Computed values

Crystal	Symmetry	Case	Theory	Remark	Result
cesium tetrafluoroaluminate (CsAlF4)	I4/mcm, #140	-	r²SCAN shifted to the HSE06 gap	-	direct absorption onset at α = 1 μm⁻¹ 9.62 eV; calculated excess of the optical onset over the energy gap 0.25 eV; direct absorption onset at α = 10 μm⁻¹ 10.68 eV; α_dir(589 nm) 0.00 per μm; ideal solar cell efficiency η (thickness L = 0.5 μm, direct absorption) 0.0 %
Br2 Cl1 In2 K1	I4/mmm, #139	-	hybrid DFT (HSE06)	-	ΔH_f -1.17 eV atom⁻¹
oxygen (O)	P42/mnm, #136	under 4.5 GPa pressure	TASK	-	total magnetic moment per atom 1.00 μB per atom
Rh3 Sc1	P63/mmc, #194	-	DFT (r2SCAN)	-	N(E_F) 0.61 per eV per atom
Mo1 Nb1 Pd4	Pmmm, #47	-	DFT (r2SCAN)	-	atomic volume 15.2 Å³ per atom
cubic Y2O3	Ia-3	Ge on Y's site next to interstitial O	hybrid DFT (HSE06)	some electrons of Ge_Y(-3) may be the host's own	binding energy E_b for Fermi level at the conduction band minimum (positive means attraction) -1.10 eV
niobium oxytribromide (NbOBr3)	P-421m, #113	-	r²SCAN+rVV10	-	dE_g/dP -23.6 meV/GPa; calculated dE_g/d ln V 0.37 eV; calculated rate of change of the minimum vertical gap with the natural logarithm of volume 0.37 eV; bulk modulus −V(∂P/∂V) 15.8 GPa
Rb2Si4O9	P63/m	-	DFT (r2SCAN)	-	Fröhlich coupling constant for electrons 2.19; E_b of the large electron polaron 157.5 meV; large-polaron mass m_pol (electrons) 0.672 m_0; ε_∞ (polaron model input) 2.69; static dielectric constant used in the polaron calculation 6.6
PdGe3Te4	Imm2	-	r²SCAN+rVV10	-	Pd 4d electron count per atom (filled states) 9.3; barycentre of the filled part of the Pd 4d band referenced to the Fermi energy -2.79 eV; Ge 4s electron count per atom (filled states) 1.8; barycentre of the filled part of the Ge 4s band referenced to the Fermi energy -7.71 eV; Ge 4p electron count per atom (filled states) 2.3; Te 5s electron count per atom (filled states) 1.8
Ba4RhO6	I4/mmm	-	DFT (r2SCAN)	-	T_vis of a 10 nm film 82 %; width of the photon-energy range with hyperbolic dispersion 0.65 eV; average interband contribution to Im(ε) in the 800–2500 nm range 0.51
BeCd4Se2S3	C2	-	DFT (r2SCAN)	-	atomic volume 24.0 Å³ per atom
Fe1 Ta3	P4/mmm, #123	-	DFT (r2SCAN)	-	C11 296 GPa; C12 163 GPa; C13 160 GPa; C33 270 GPa; C44 88.4 GPa; C66 69.2 GPa